compound	space group	system	theory	remark	result
tetragonal SnPd₂BaP	No. 129	-	DFT (r2SCAN)	-	N(E_F) 0.51 per eV per atom
orthorhombic CoV₅	No. 65	-	DFT (r2SCAN)	-	shear modulus μ 67 GPa
rhombohedral CsRuN₆H₁₈Cl₄O₈	No. 148	-	r2SCAN+rVV10	-	E_hull 403 meV atom⁻¹; energy of cohesion 3.34 eV/atom; density ρ 2.44 g cm⁻³
monoclinic Y₁₃Gd₃O₂₄	No. 5	-	DFT (r2SCAN)	-	mean net atomic charge of Gd from Bader analysis 2.12 e; mean net atomic charge of Y from Bader analysis 2.21 e; mean net atomic charge of O from Bader analysis -1.46 e
tetragonal AlGaCu₂Te₄	No. 82	(100) face	RPBE	relaxed again to a volume 8% larger than its try's	E_ad of H using RPBE -0.20 eV
R-3m B6P(10-11) on P-4m2 AlInAs2(112) [zincblende (110)]	-	-	r2SCAN+rVV10	-	ideal work of separation 2.24 J m-2; shortest interfacial contact distance 2.11 Å; interface dipole 1.01 eV
RaBiO2I	C2/c	F substituting for O, 1 in 12	DFT (r2SCAN)	-	energy of substitution -0.22 eV
trigonal Sr₂TeI₂	No. 164	+2% biaxial strain in (0001), no Poisson relaxation	HSE06+D3	-	lowest optical phonon frequency at Γ (imaginary shown as negative) 40.83 cm⁻¹
La2MgAu4Al3	P-4m2	-	DFT (r2SCAN)	-	free-carrier plasma frequency 4.02 eV; root-mean-square Fermi velocity 4.61 ×10⁵ m/s; product of resistivity and mean free path 15.2 ×10⁻¹⁶ Ω m²; ħω_p,min 2.51 eV; maximum plasma frequency 4.59 eV; resistivity–mean free path product along the best axis 11.8 ×10⁻¹⁶ Ω m²
rhombohedral CrFe₃Zn₂O₈	No. 166	-	r2SCAN+U	-	bulk modulus B_0 188 GPa
ZnBe3Se4	P-43m	-	DFT (r2SCAN)	-	κ_ph,a (300 K, r2SCAN BTE) 28.81 W/mK; κ_lat,b (300 K, BTE, r2SCAN) 28.81 W/mK; c-axis phonon thermal conductivity κ_ph at room temperature (Boltzmann transport equation, r²SCAN meta-GGA) 28.81 W/mK; phonon mean-free-path at a normalised accumulated thermal conductivity of 0.5 at room temperature (Peierls–Boltzmann equation, r²SCAN) 166.9 nm; mean κ_lat at room temperature with no phonon–isotope scattering (r2SCAN phonon BTE) 33.06 W/mK; four-phonon contribution to the total scattering rate of heat-carrying phonons at room temperature (BTE, r2SCAN) 6.1 %
Ti3TaMn2	P4/mmm	-	DFT (r2SCAN)	-	shortest Ti–Mn distance 2.55 Å; shortest Ti–Ta distance 2.91 Å